First-principles data

Task: estimate the WC result for PdZn3 in I4/mmm, No. 139.
Answer: calculated energy band gap 0.00 eV

Q: What does MS0 give for AuCNO in Cmcm, No. 63?
A: The calculated energy band gap is 1.14 eV.

Task: estimate the TASK result for AuBr4Cl2CuRb2 in I4/mmm, No. 139.
Answer: calculated energy band gap 0.61 eV

Task: estimate the DD-RSH-CAM result for ORb6Te2 in P-3m1, No. 164 (cell parameters taken from Cs6OTe2).
Answer: calculated energy band gap 3.10 eV

Q: What does HSEsol give for Co2Pt in C2/m, No. 12?
A: The calculated energy band gap is 0.00 eV.

Q: What does TASK give for S6SeSn4Te in R3m, No. 160 (+5.4% [11-20]/[0001] shear strain)?
A: The calculated energy band gap is 0.86 eV.

Q: What does HSE06 hybrid DFT give for IrSiTe in Pbca, No. 61?
A: The calculated energy band gap is 1.01 eV.

Q: What does HSE06 hybrid DFT give for AlAuLiSc in F-43m, No. 216?
A: The calculated energy band gap is 0.63 eV.

Q: What does r2SCAN meta-GGA give for AsCHf2 in P6_3/mmc, No. 194?
A: The calculated energy band gap is 0.00 eV.

Q: What does HSE06 hybrid DFT give for Ca2Se4SnSr in P2/m, No. 10?
A: The calculated energy band gap is 2.31 eV.

Q: What does r2SCAN meta-GGA give for Ga3In6Sn in R32, No. 155?
A: The calculated energy band gap is 0.00 eV.

Task: estimate the HSE06 hybrid DFT result for CsNbBr6 in C2/c.
Answer: calculated energy band gap 2.38 eV